Computed values

At the a hydrogen-like model (on r²SCAN+rVV10's band mass) level, germanium on the aluminum site in ordered In₀.₇₅Al₀.₂₅As (space group P4̄3m, cubic) (remark: a hydrogen-like estimate) shows a HSE06 donor ionization energy of 0.01 eV and a HSE06 depth of the defect's deepest level from the nearer band edge of 0.01 eV.
According to the study of a defect in HSE06 (with r²SCAN+rVV10's lattice and size correction), hydrogen in an interstitial position in GaAl₆Sb₇ (space group P6₃, hexagonal) has a HSE06 donor ionization energy of 0.96 eV, a HSE06 acceptor ionisation energy of the defect, measured from the top of the valence band of 0.53 eV, a HSE06 depth of the defect's deepest level from the nearer band edge of 0.53 eV and an E_f(H_i⁺, E_F = E_VBM) from HSE06 referenced to H₂(g) of 1.51 eV.
According to the study of a defect in HSE06 (with r²SCAN+rVV10's lattice and size correction), nickel in an interstitial position in Sc₂TeS₂ (space group Immm, orthorhombic) has a HSE06 donor ionization energy of 0.23 eV.